First-principles data

Compound  Symmetry  System  Theory  Orientationally averaged effective hole mass (harmonic average) [m_e]
monoclinic AgCuK4P2  C2/m  +1.5% biaxial strain in the (100) plane, other dimensions held  PBE  1.816